Ba2Fe3O8 in P-1, at 300 K
functional: r²SCAN+U
frequency at 50% cumulative lattice thermal conductivity: 54 cm⁻¹
frequency at 90% cumulative lattice thermal conductivity: 291 cm⁻¹

InVO(PO4) in P-1, at 600 K
functional: r²SCAN+U
median free path of the heat carriers: 21 nm
median vg of heat-carrying phonons: 3.1 km/s
median relaxation time of heat-carrying phonons: 5.9 ps

NiPd3Ge4 in Pm, No. 6
functional: r²SCAN
density of electronic states at εF: 0.28 per eV per atom

Pt3CrO8 in P63mc
functional: r²SCAN
remark: without LO-TO splitting
highest-frequency Γ mode without LO–TO splitting: 630 cm⁻¹

Ag(001) on a ZnWO4(010) substrate
functional: r²SCAN+rVV10 with HSE06 band edges
n-SBH: 0.49 eV

TiAl(101) on a corundum-type Al2O3(0001) substrate
functional: r²SCAN+rVV10
interface spacing: 2.12 Å

double perovskite Ba2YSbO6, yttrium antisite on the antimony site (Y_Sb)
functional: r²SCAN with HSE06 band edges
unpaired-electron count n_unp at a net charge of 0: 0.00
unpaired-electron count n_unp at a net charge of -1: 1
unpaired-electron count n_unp at a net charge of -2: 0.00

Ba2CuO3 in Immm, No. 71, phosphorus at the copper position (P_Cu), 20% P
functional: r²SCAN+SOC
remark: doubtful: the average over energy may be far from the value at the Fermi level itself, and can even change the other way
electronic density of states near the Fermi level (within about 0.4 eV): 0.126 states/eV per atom

Ba8RhAs3Br4 in R-3m, No. 166
functional: r²SCAN+rVV10
Ba 5p orbital occupancy per atom: 6.0
Ba 5p-band center vs. VBM (occupied states): -12.85 eV
Rh 4d orbital occupancy per atom: 9.2
Rh 4d-band center vs. VBM (occupied states): -0.44 eV
As 4s orbital occupancy per atom: 1.8
As 4s-band center vs. VBM (occupied states): -8.29 eV

CoPtB in Fdd2, No. 43
functional: r²SCAN
saturation magnetization: 0.27 T
spin polarization at EF: -39 %

RbLiSO4 in P21/c
functional: r²SCAN
bulk/shear modulus ratio: 2.42
longitudinal sound velocity: 4.23 km/s
sound velocity vT (shear mode): 2.18 km/s
average elastic wave velocity vm: 2.45 km/s
characteristic Debye temperature Θ: 295 K
amorphous limit of the lattice thermal conductivity: 0.79 W/mK

V2WMo in F-43m
functional: r²SCAN
R at λ = 450 nm: 55 %
R at λ = 550 nm: 58 %
R at λ = 633 nm: 59 %
R at λ = 650 nm: 59 %